At the LDA level, beta-gallium selenide shows a conventional cell volume of 191.1 Å³ and a number of atoms in the cell of 8.
According to SevenNet-l3i5 (machine-learned potential), In3GaP2As2 (R3m) has a conventional cell volume (hexagonal axes) of 1276 Å³ and a number of formula units Z of 6.
According to r2SCAN+rVV10, CsGdS2 (R-3m) has a conventional cell volume (hexagonal axes) of 351.5 Å³, a number of formula units Z of 3 and a volume per atom of 29.29 Å³.
According to optB88-vdW, La₂NiZn₃ (No. 25) has a conventional cell volume (Z = 1) of 127.8 Å³.